{"formula": "V5Rh6Ge", "sg": "Immm", "xc": "DFT (r2SCAN)", "mean Bader basin volume (V) [Å³]": 9.9, "mean Bader basin volume (Rh) [Å³]": 16.9, "mean Bader basin volume (Ge) [Å³]": 12.1}
{"formula": "AgCuZrTe3", "sg": "C2/m", "xc": "r2SCAN+rVV10", "mean Bader basin volume (Ag) [Å³]": 21.9, "mean Bader basin volume (Cu) [Å³]": 15.3, "mean Bader basin volume (Zr) [Å³]": 14.9, "mean Bader basin volume (Te) [Å³]": 35.7}
{"formula": "ScTi3Ga3", "sg": "P6_3/m", "xc": "DFT (r2SCAN)", "mean Bader basin volume (Sc) [Å³]": 11.6, "mean Bader basin volume (Ti) [Å³]": 14.0, "mean Bader basin volume (Ga) [Å³]": 21.3}
{"formula": "La2EuRhPt2Pb3", "sg": "Amm2", "xc": "DFT (r2SCAN)", "mean Bader basin volume (La) [Å³]": 21.6, "mean Bader basin volume (Eu) [Å³]": 19.7, "mean Bader basin volume (Rh) [Å³]": 21.4, "mean Bader basin volume (Pt) [Å³]": 28.2, "mean Bader basin volume (Pb) [Å³]": 26.4}
{"formula": "Sc3RhInGa2Ge2", "sg": "Amm2", "xc": "DFT (r2SCAN)", "mean Bader basin volume (Sc) [Å³]": 11.9, "mean Bader basin volume (Rh) [Å³]": 21.9, "mean Bader basin volume (In) [Å³]": 20.7, "mean Bader basin volume (Ga) [Å³]": 16.7, "mean Bader basin volume (Ge) [Å³]": 25.5}
{"formula": "Li2NiRh2O6", "sg": "C2/m", "xc": "r2SCAN+U", "mean Bader basin volume (Li) [Å³]": 3.0, "mean Bader basin volume (Ni) [Å³]": 8.0, "mean Bader basin volume (Rh) [Å³]": 11.1, "mean Bader basin volume (O) [Å³]": 12.2}
{"formula": "Ba5Pd2O9", "sg": "P321", "xc": "DFT (r2SCAN)", "mean Bader basin volume (Ba) [Å³]": 23.7, "mean Bader basin volume (Pd) [Å³]": 10.8, "mean Bader basin volume (O) [Å³]": 13.9}
{"formula": "MgTi2CoIr2Ga2", "sg": "P-4m2", "xc": "DFT (r2SCAN)", "mean Bader basin volume (Mg) [Å³]": 5.2, "mean Bader basin volume (Ti) [Å³]": 9.8, "mean Bader basin volume (Co) [Å³]": 12.7, "mean Bader basin volume (Ir) [Å³]": 24.5, "mean Bader basin volume (Ga) [Å³]": 13.9}
{"formula": "NdCr4Al8", "sg": "I4/mmm", "xc": "DFT (r2SCAN)", "mean Bader basin volume (Nd) [Å³]": 20.1, "mean Bader basin volume (Cr) [Å³]": 16.6, "mean Bader basin volume (Al) [Å³]": 16.1}
{"formula": "CaPt5Si3", "sg": "Cmcm", "xc": "DFT (r2SCAN)", "mean Bader basin volume (Ca) [Å³]": 14.5, "mean Bader basin volume (Pt) [Å³]": 21.5, "mean Bader basin volume (Si) [Å³]": 10.7}
{"formula": "InRuO4", "sg": "P2/c", "xc": "DFT (r2SCAN)", "mean Bader basin volume (In) [Å³]": 11.5, "mean Bader basin volume (Ru) [Å³]": 10.0, "mean Bader basin volume (O) [Å³]": 12.1}
{"formula": "Na3B6O10Cl", "sg": "P212121", "xc": "DFT (r2SCAN)", "mean Bader basin volume (Na) [Å³]": 9.3, "mean Bader basin volume (B) [Å³]": 1.4, "mean Bader basin volume (O) [Å³]": 15.6, "mean Bader basin volume (Cl) [Å³]": 39.4}
{"formula": "Ra6S5", "sg": "C2/m", "xc": "r2SCAN+rVV10", "mean Bader basin volume (Ra) [Å³]": 36.6, "mean Bader basin volume (S) [Å³]": 39.2}
{"formula": "ZrRuAl", "sg": "Cmcm", "xc": "DFT (r2SCAN)", "mean Bader basin volume (Zr) [Å³]": 14.5, "mean Bader basin volume (Ru) [Å³]": 27.4, "mean Bader basin volume (Al) [Å³]": 9.5}
{"formula": "CsAgPtF6", "sg": "P312", "xc": "DFT (r2SCAN)", "mean Bader basin volume (Cs) [Å³]": 37.9, "mean Bader basin volume (Ag) [Å³]": 21.9, "mean Bader basin volume (Pt) [Å³]": 12.4, "mean Bader basin volume (F) [Å³]": 16.1}
{"formula": "SbTe2Se6", "sg": "C2/m", "xc": "r2SCAN+rVV10", "mean Bader basin volume (Sb) [Å³]": 20.2, "mean Bader basin volume (Te) [Å³]": 21.9, "mean Bader basin volume (Se) [Å³]": 30.4}